Calculated properties

Calculations on the CsTlF2 (001) surface (C2/m, no. 12) (10.8 Å film) with r2SCAN yield an E_surf of 0.2 J m⁻².